DFT results

crystal & space group & system & functional & remark & result \\
\hline
monoclinic C$_{13}$H$_{9}$BrF$_{3}$N & P2$_{1}$/m & - & r²SCAN+rVV10 & - & Br 4p electron count per atom (filled states) 5.0; occupied Br 4p band center relative to the valence band maximum -2.11 eV; F 2p electron count per atom (filled states) 5.1; occupied F 2p band center relative to the valence band maximum -6.01 eV \\
monoclinic BaP$_{3}$ & P2$_{1}$/c & electrons as charge carriers & r²SCAN + SOC & - & maximum PF/τ at 300 K 25 ×10¹⁰ W/(m K² s); maximum PF/τ at 600 K 44 ×10¹⁰ W/(m K² s); maximum PF/τ at 900 K 54 ×10¹⁰ W/(m K² s) \\
Al4C2SeS & I-4 & - & DFT (r2SCAN) & - & maximum Pockels coefficient r$_{max}$ 0.86 pm/V; maximum electro-optic figure of merit n³r 13.7 pm/V; max. EO figure of merit n³r/ε$_{r}$ (ε$_{r}$ parallel to the field) 1.39 pm/V \\
monoclinic GeTiO$_{4}$ & Cc & -2% equibiaxial strain in (100) & HSE12 & without LO-TO splitting & highest phonon wavenumber at q = 0 (without LO–TO splitting) 1057 cm^-1 \\